Calculated properties

Pm-3m PaIr<sub>3</sub>(110) on Pnma LaFeO<sub>3</sub>(100) by r2SCAN+rVV10 -> minimum interfacial distance 2.09 Å, interfacial dipole -0.173 eV
P42/n Hf3Ge(110) on R-3c LaAlO3(10-14) by r2SCAN+rVV10 -> minimum interfacial distance 2.05 Å, interfacial dipole 0.81 eV
Fm-3m TiN(100) on R-3m RbHoS<sub>2</sub>(10-14) by r2SCAN+rVV10 -> minimum interfacial distance 2.47 Å, interfacial dipole 0.311 eV
Pm-3m ScPt(110) on P-4m2 InGaSb<sub>2</sub>(100) [zincblende (110)] by r2SCAN+rVV10 -> minimum interfacial distance 2.72 Å, interfacial dipole -0.77 eV
I4<sub>1</sub>md NbAs(103) on P6<sub>3</sub>/mmc WS<sub>2</sub>(0001) by r2SCAN+rVV10 -> minimum interfacial distance 3.11 Å, interfacial dipole 0.01 eV
W₅Si₃(110)/PrCuS₂(001) stack by r2SCAN+rVV10 -> minimum interfacial distance 2.43 Å, interfacial dipole 0.39 eV
I4<sub>1</sub>md NbP(001) on Pnnm FeSe<sub>2</sub>(010) by r2SCAN+rVV10 -> minimum interfacial distance 2.42 Å
P6<sub>3</sub>/mmc Ti(10-10) on Cmcm SnSe(010) by r2SCAN+rVV10 -> minimum interfacial distance 2.58 Å, interfacial dipole 0.119 eV
P6<sub>3</sub>/mmc Ru(0001) on P2<sub>1</sub>3 OsSi(110) by r2SCAN+rVV10 -> minimum interfacial distance 2.29 Å, interfacial dipole -0.27 eV
P-6m2 WN(10-10) on Pnma LaAsTe(001) by r2SCAN+rVV10 -> minimum interfacial distance 2.54 Å, interfacial dipole 1.15 eV
P6/mmm LaZn5(10-10) on I-42d MgGeP2(110) by r2SCAN+rVV10 -> minimum interfacial distance 2.47 Å, interfacial dipole -1.21 eV
P6<sub>3</sub>/mmc Nb<sub>2</sub>GaC(0001) on F-43m CdS(111)A by r2SCAN+rVV10 -> minimum interfacial distance 2.46 Å, interfacial dipole 0.538 eV